## orthorhombic BaCa$_{2}$Hg$_{4}$ intermetallic in Immm
SevenNet-l3i5 (machine-learned potential) results
volume of the unit cell: 446.2 Å³
number of formula units Z: 2